Calculated properties

At the r2SCAN+rVV10 level, 1L-SnSe on a Ru (0001) electrode (remark: the sheet didn't stay whole) shows a work per unit area to rigidly separate the interface of 2.980 J m-2, a work function Φ of the contact of 5.140 eV and a vacuum level change (sheet-covered minus bare surface) of -0.023 eV.
According to r2SCAN+rVV10, Pbam PbZrO3(001) on P4/nmm AgLaOS(001) has a minimum distance across the interface d<sub>min</sub> of 2.28 Å.
At the r2SCAN+rVV10 level, TeSe5 (space group C2) shows a mean atomic volume of 27.9 Å^3/atom.
At the r2SCAN meta-GGA level, ScSb<sub>3</sub>S<sub>6</sub> (space group Cmc2<sub>1</sub>) shows a mean atomic volume of 24.8 Å^3/atom.
According to r2SCAN meta-GGA, the Ba-Ca-Zn compound Ba<sub>2</sub>CaZn (space group P4/mmm) has an unscreened plasma frequency of 3.14 eV, an rms band velocity at the Fermi level of 3.96 ×10⁵ m/s, a ρ<sub>0λ</sub> product of 20.8 ×10⁻¹⁶ Ω m², a minimum plasma frequency of 2.93 eV, a max. plasma freq. of 3.24 eV and an electrical resistivity times electron mean free path (ρ·λ) for transport along the best axis of 19.3 ×10⁻¹⁶ Ω m².
At the r2SCAN meta-GGA level, Pb<sub>2</sub>(PO<sub>4</sub>)I (space group P2<sub>1</sub>/c) shows a total (electronic + ionic) dielectric constant of 25.3.
According to r2SCAN meta-GGA, the Sm-Pd-Pb compound Sm<sub>2</sub>Pd<sub>2</sub>Pb (space group P4/mbm) has an ε″ (interband, 0.5 eV) of 62, an ε″ (interband, 0.75 eV) of 45, an ε″ (interband, 1 eV) of 33, an ε″ (interband, 1.25 eV) of 21, an ε″ (interband, 1.5 eV) of 20 and an ε″ (interband, 2 eV) of 16.
At the DFT (PBEsol) level, the (10-10) face of Zr-Ni-Cu-Al compound Zr<sub>3</sub>NiCu<sub>2</sub>Al<sub>3</sub> (space group P-62m) (22.5 Å slab) shows a mean density of states in a window of roughly ±0.2 eV centred on E<sub>F</sub> of 0.643 states/eV per atom.
According to r2SCAN meta-GGA, Ga<sub>4</sub>N<sub>3</sub>As (space group P3m1) ((10-10) biaxial strain, ε = +3%) has a mean density of states in a window of roughly ±0.2 eV centred on E<sub>F</sub> of 0.087 states/eV per atom and an average in-plane stress (tensile positive) of 7.369 GPa.
At the r2SCAN meta-GGA level, the Zr-Pd-In compound ZrPd<sub>2</sub>In<sub>2</sub> (space group Pmmn) shows a CIE 1976 lightness of 77, a CIELAB red-green coordinate a* of 1, a yellowness (b*) of 6 and a C* (CIELAB color) of 6.
According to r2SCAN with HSE06 band edges, Li on Mg's site in Mg3ZnO4 (space group P-43m) (remark: further charges may be stable) has a 0–0 transition energy for electron capture starting from charge state 0 of 2.67 eV, a structural relaxation energy after a defect of charge 0 captures an electron of 1.01 eV, an average phonon energy for electron capture in charge state 0 of 56 meV, a lower limit of the Huang-Rhys parameter for electron capture at q = 0 of 18.1, a classical barrier height E<sub>b</sub> for radiationless electron capture at defect charge 0 of 0.67 eV and an emission peak energy for radiative electron capture in charge state 0 of 1.65 eV.
According to r2SCAN+rVV10, the Re (0001)/HfC (001) interface has an interfacial work of separation of 3.67 J m-2, a W<sub>ad</sub> (capped at 2γ_metal) of 3.67 J m-2, a wetting angle of 82 degrees and an interface distance d<sub>int</sub> of 2.28 Å.
At the r2SCAN meta-GGA level, La<sub>2</sub>Pt<sub>6</sub>Si (lanthanum platinum silicide) (space group P-3m1) shows a La 5d orbital occupancy per atom of 2.1, a centroid of the occupied La 5d PDOS (E<sub>F</sub> = 0) of -3.54 eV, a La 4f orbital occupancy per atom of 0.2, a centroid of the occupied La 4f PDOS (E<sub>F</sub> = 0) of -2.65 eV, a Pt 5d orbital occupancy per atom of 9.0 and a centroid of the occupied Pt 5d PDOS (E<sub>F</sub> = 0) of -3.38 eV.
At the r2SCAN and r2SCAN+rVV10 level, KPb2Br5 (space group I4/mcm) shows a total (electronic + ionic) dielectric constant of 28.5.
According to r2SCAN meta-GGA, a small electron polaron in alpha-silver aluminate (remark: no self-trapped carrier was found) has a polaron binding energy of 0.00 eV.
At the r2SCAN meta-GGA level, BaBOF<sub>3</sub> (space group P2<sub>1</sub>/c) (at a temperature of 600 K) shows a median heat-carrier speed in the least thermally conductive direction of 1.8 km s⁻¹ and a median relaxation time of heat-carrying phonons along the lowest-κ direction of 2.4 ps.
At the LMBJ level, CdBe<sub>3</sub>S<sub>2</sub>Te<sub>2</sub> (space group Pm) shows a calculated E<sub>g</sub>^dir of 2.383 eV.
According to r2SCAN0, Ca<sub>3</sub>La<sub>3</sub>(BO<sub>3</sub>)<sub>5</sub> (space group P6<sub>3</sub>mc) has a magnetic moment per atom of 0.00 μB/atom.
According to r2SCAN with HSE06 band edges, W on Ta's site in sulvanite-type Cu3TaS4 (space group P-43m) has a zero-phonon transition energy for hole capture by the q = 0 defect of 1.82 eV, a structural relaxation energy after a defect of charge 0 captures a hole of 0.07 eV, an emission peak energy for radiative hole capture in charge state 0 of 1.76 eV and a spectral width of the emission at T = 300 K (h⁺ capture, initial q = 0) of 0.14 eV.
At the HISS level, LaCoSi<sub>2</sub> (lanthanum cobalt silicide) (space group Cmcm) shows a magnetic moment per atom of 0.39 μB/atom.
According to r2SCAN with HSE06 band edges, S on Si's site in La3AgSiS7 (space group P63) has a spectral width of the emission at T = 300 K (h⁺ capture, initial q = -1) of 0.49 eV.
According to HSE06 hybrid DFT, PuNiC<sub>2</sub> (plutonium nickel carbide) (space group Amm2) has a calculated electronic band gap of 0.00 eV.
At the r2SCAN meta-GGA level, the Mg-Cr-Pd compound MgCrPd<sub>6</sub> (space group P4/mmm) shows a magnetic moment per atom of 0.00 μB/atom.
According to r2SCAN meta-GGA, Gd<sub>2</sub>Ru<sub>2</sub>Ir<sub>3</sub>B<sub>4</sub> (gadolinium ruthenium iridium boride) (space group Fmmm) has a V<sub>zz</sub> at the Gd nucleus of -17.6 ×10²¹ V/m², a η of the EFG at Gd of 0.93, a magnitude of the Gd quadrupole coupling constant of 539 MHz, a highest-frequency Gd NQR line of 306 MHz, a V<sub>zz</sub> at the Ru nucleus of 6.60 ×10²¹ V/m² and a η of the EFG at Ru of 0.51.
According to r2SCAN meta-GGA, Y3CoIn (space group P-1) has a calculated electronic band gap of 0.00 eV.
According to r2SCAN+rVV10, the Pd (111)/Sr-terminated SrSnO<sub>3</sub> (010) interface has an interface distance d<sub>int</sub> of 2.38 Å.
According to r2SCAN+rVV10, the (01-12) surface of LuHf7NiRh4Ir3Bi8 (space group R3m) (no spin) (remark: may be polar) has an E<sub>surf</sub> of 1.77 J m-2.
According to r2SCAN+U+rVV10, the (100) face of Ni(NO<sub>3</sub>)<sub>2</sub>·2H<sub>2</sub>O (space group P2<sub>1</sub>/c) has an E<sub>surf</sub> of 0.27 J m-2.
According to r2SCAN meta-GGA, niobium dioxide (space group I4<sub>1</sub>/a) has a frequency of the strongest IR mode of 566 cm-1, a band strength A of the most intense IR absorption of 2062 km/mol, a total IR intensity of 4436 km/mol and a largest ω<sub>LO</sub> among the polar modes of 738 cm-1.
According to r2SCAN meta-GGA, La<sub>2</sub>CuZnAs<sub>2</sub>O<sub>2</sub> (space group P-4m2) (at a temperature of 300 K) has a size of cubic forces relative to harmonic forces in per cent for classical thermal motion of 18, a 4ph percentage of the scattering rate of heat-carrying modes of 13 and a coherence contribution to lattice thermal conductivity in percent of 2.
According to r2SCAN with HSE06 band edges, the In<sub>Ta</sub> defect in InTa(PO<sub>4</sub>)<sub>2</sub>(SO<sub>4</sub>) (space group Cc) (remark: further charges may be stable) has a number of unpaired electrons per defect of charge 0 of 2, a number of unpaired electrons per defect of charge -1 of 1 and a number of unpaired electrons per defect of charge -2 of 0.00.
According to r2SCAN meta-GGA, the Ca-Nb-Ru compound CaNb<sub>2</sub>Ru<sub>3</sub> (space group P4/mmm) has a V<sub>zz</sub> at the Ca nucleus of -1.44 ×10²¹ V/m², a η of the EFG at Ca of 0.00, a magnitude of the Ca quadrupole coupling constant of 1.42 MHz, a highest-frequency Ca NQR line of 0.305 MHz, a V<sub>zz</sub> at the Nb nucleus of 1.69 ×10²¹ V/m² and a η of the EFG at Nb of 0.00.